## Ge1 Ir1 Pt1 Si1 (Pmc2₁)
MACE-MPA-0 (machine-learned potential) results
lowest ω_opt(Γ) (< 0 if imaginary): 55.52 cm⁻¹

## Ru1 Sc2 Zn3 (R3̄m)
r2SCAN with the coupling to phonons results
γ (r2SCAN, with SOC correction if any): 11.09 mJ/(mol K²)

## Pnma Ca₂Sn(100)/P4/nmm NaMgAs(001) interface
r2SCAN+rVV10 with HSE06 band edges results
valence band offset (Ca₂Sn relative to NaMgAs): 1.47 eV
conduction band offset (Ca₂Sn relative to NaMgAs): 0.0954 eV

## O3 Pd1 Sr1 (Cmcm)
DFT (r2SCAN) results
vibrational Helmholtz energy A_vib at 50 K: 64 meV atom⁻¹
vibrational Helmholtz energy A_vib at 100 K: 62 meV atom⁻¹
vibrational Helmholtz energy A_vib at 200 K: 54 meV atom⁻¹
vibrational Helmholtz energy A_vib at 298 K: 38 meV atom⁻¹
vibrational Helmholtz energy A_vib at 600 K: -48 meV atom⁻¹
vibrational Helmholtz energy A_vib at 1000 K: -217 meV atom⁻¹

## Sr7Ca2Al3O12F3 (P1)
r2SCAN + spin-orbit coupling results
r2SCAN gap with SOC: 5.17 eV

## At2 H12 Sr7 (P6̄)
r2SCAN shifted to the HSE06 gap + spin-orbit coupling results
static refractive index n(0): 2.04
high-frequency dielectric constant: 4.17
index of refraction at 589 nm: 2.13
Δn (long-wavelength limit): 0.021
birefringence Δn at 589 nm: 0.032
νd: 17

## Tm3NiAl3Si2 (P-62m)
r2SCAN+rVV10 results
ΔHf: -0.80 eV per atom

## Mn8 O29 Sr16 (P1)
r2SCAN+U results
calculated Eg: 1.58 eV

## F1 Nb1 O3 Rb2 (I4mm)
GAM results
relative permittivity εr (electronic contribution, averaged over directions): 3.740
mean long-wavelength refractive index: 1.934
signed birefringence (nε − nω): -0.364

## Co3 Ir4 Ni2 (C2/m)
DFT (r2SCAN) results
principal component of the electric field gradient at the nickel site: 1.54 ×10²¹ V/m²
EFG asymmetry parameter η at the Ni site: 0.38
magnitude of the Ni quadrupole coupling constant: 6.05 MHz
highest Ni NQR frequency: 3.10 MHz

## Pa1 Te6 Tl3 U2 (C2/m)
r2SCAN+rVV10 results
average Bader charge of Tl: 0.49 e
average Bader charge of Pa: 1.75 e
average Bader charge of U: 1.60 e
average Bader charge of Te: -1.07 e

## (110) Ag3 As1 S4 surface (Pmn2₁), Ag termination above S
DFT (r2SCAN) results
Δz of surface Ag (positive away from the slab center): -0.72 Å

## Ba2 Co1 O6 Pd1 (C2/m)
r2SCAN+U results
occupation n_5p per Ba atom: 5.9
Ba 5p-band center vs. EF (occupied states): -10.81 eV
occupation n_3d per Co atom: 6.9
Co 3d-band center vs. EF (occupied states): -4.30 eV
occupation n_4d per Pd atom: 7.8
Pd 4d-band center vs. EF (occupied states): -4.18 eV

## Ag2 Si1 Te4 Zn1 (I4̄2m)
r2SCAN + spin-orbit coupling results
remark: The undoped crystal's own electrons and holes change the coefficient by 10 μV/K or more up to 10¹⁸ per cm³ at 600 K and up to 10¹⁹ at 900 K, and the second set's often at heavier doping and lower temperature too. Those values, of which some even have their sign reversed, hang on the gap, and on giving electrons and holes the same relaxation time. r2SCAN usually makes a gap too narrow. HSE06 gives these bands a gap of 0.75 eV
Seebeck tensor component Saa at 300 K without doping: -304 μV K⁻¹
Seebeck tensor component Saa at 600 K without doping: -216 μV K⁻¹
Seebeck tensor component Saa at 900 K without doping: -158 μV K⁻¹
Seebeck coefficient along c at zero doping and T = 300 K: -361 μV K⁻¹
Seebeck coefficient along c at zero doping and T = 600 K: -178 μV K⁻¹
Seebeck coefficient along c at zero doping and T = 900 K: -106 μV K⁻¹

## N1 Pd1 V3 (Cmcm)
DFT (r2SCAN) results
Drude plasma frequency: 1.77 eV
vF,rms: 1.50 ×10⁵ m/s
resistivity–mean free path product (ρλ): 26.0 ×10⁻¹⁶ Ω m²
minimum unscreened plasma frequency: 1.44 eV
largest intraband plasma frequency: 2.12 eV
resistivity × MFP along the best axis: 19.3 ×10⁻¹⁶ Ω m²

## C7H8O2Te (P-1), -0.75% uniaxial strain along [010]
rev-vdW-DF2 results
calculated Eg: 2.10 eV

## Bi2 O6 W1 (C2/m)
DFT (r2SCAN) results
effective mass of holes in the b direction: 1.1 mₑ
effective mass of holes at 35° to the ab-plane normal: 10 mₑ
hole effective mass at 35° from the a axis: 21 mₑ

## ordered Hg₀.₂₅Cd₀.₇₅S (P4̄3m), at 300 K
r2SCAN+rVV10 results
cubic anharmonic force as a percentage of the harmonic force at classical thermal displacements: 24
four-phonon percentage of the total scattering rate of heat-carrying phonons: 42
coherence contribution to lattice thermal conductivity in percent: 6

## ZrCu2Al5 (I4/mmm)
DFT (r2SCAN) results
wavelength of the dip in R(λ): 460 nm
minimum reflectance of the dip: 54 %

## defect chalcopyrite HgIn₂Te₄
r2SCAN+rVV10 and r2SCAN results
frequency of the most intense Raman mode: 99 cm⁻¹
percent of the area under the Raman spectrum due to the strongest band: 63
scattering efficiency of the strongest Raman line: 24000 ×10⁻⁹ per cm per sr
total Raman efficiency S_tot: 38000 ×10⁻⁹ per cm per sr
orientationally averaged clamped-ion permittivity: 9.71
experimental value: HgIn2Te4 (defect stannite, I-42m): electronic permittivity 8.53 (single crystal, along c, 300 K, infrared reflectivity)

## C₁₂H₂₀Cl₂CuN₄O₁₂ (P1̄)
hybrid DFT (HSE06) results
calculated Eg: 3.60 eV

## Al1 Au4 P10 (R3m)
DFT (r2SCAN) results
cell volume per atom: 18.8 Å^3/atom

## K5AuAs2 (P63/mmc), electrons
HSE06 + spin-orbit coupling results
Seebeck coefficient (1e+18 cm⁻³ doping, 300 K): -325 μV K⁻¹
Seebeck coefficient (1e+19 cm⁻³ doping, 300 K): -143 μV K⁻¹

## C1 Mn1 Sc2 Sn1 (P4/mmm)
DFT (r2SCAN) results
principal component of the electric field gradient at the scandium site: -9.49 ×10²¹ V/m²
EFG asymmetry parameter η at the Sc site: 0.06
magnitude of the Sc quadrupole coupling constant: 50.5 MHz
highest Sc NQR frequency: 10.8 MHz
principal component of the electric field gradient at the manganese site: -13.3 ×10²¹ V/m²
EFG asymmetry parameter η at the Mn site: 0.10

## Ca1 La2 Sb2 (P4/mbm)
r2SCAN+rVV10 results
principal component of the electric field gradient at the calcium site: -0.54 ×10²¹ V/m²
EFG asymmetry parameter η at the Ca site: 0.00
magnitude of the Ca quadrupole coupling constant: 0.533 MHz
highest Ca NQR frequency: 0.114 MHz
principal component of the electric field gradient at the lanthanum site: -8.55 ×10²¹ V/m²
EFG asymmetry parameter η at the La site: 0.37

## Ag2 Au10 Sr1 (Fmmm)
DFT (r2SCAN) results
imaginary part of the interband dielectric function at 0.5 eV: 114
imaginary part of the interband dielectric function at 0.75 eV: 64
imaginary part of the interband dielectric function at 1 eV: 45
imaginary part of the interband dielectric function at 1.25 eV: 26
imaginary part of the interband dielectric function at 1.5 eV: 17
imaginary part of the interband dielectric function at 2 eV: 8.5

## Al1 Sc1 Si1 (Pnma)
DFT (r2SCAN) results
unscreened Drude ħω_p: 2.97 eV
minimum Drude plasma frequency over polarization directions: 2.45 eV
lowest plasmon excitation energy: 16.28 eV
solar absorptance αs (opaque): 43 %
visible light transmittance of a 10 nm film: 23 %
hyperbolic bandwidth: 0.00 eV

## C16H16CuN2O5 (P-1)
r2SCAN+rVV10 results
elastic shear modulus: 6.2 GPa
modulus of elasticity in tension: 16.4 GPa
Poisson's ratio σ: 0.32
crystal density: 1.69 g cm⁻³
hydrostatic bulk modulus: 13.4 GPa
A^U: 5.0

## Pd2 Si2 Ti1 Zr1 (R3m), +2.4% biaxial strain in the (11-20) plane
DFT (r2SCAN) results
remark: doubtful
average electron effective mass: 1.14 mₑ

## F6 Fr1 Nb1 (P4₂/mcm)
DFT (r2SCAN) results
effective mass of holes in the a–b plane: 16 mₑ
hole effective mass along c: 5.7 mₑ

## I6 Rb2 Ti1 Tl1 (P1̄)
hybrid DFT (HSE06) results
calculated direct gap Eg^dir: 2.42 eV
calculated E_gap with SO coupling: 2.25 eV

## Te2 Zr1 (R3̄m), -2.4% uniaxial strain along [11-20]
r2SCAN+D3(BJ) results
lowest ω_opt(Γ) (< 0 if imaginary): 101.5 cm⁻¹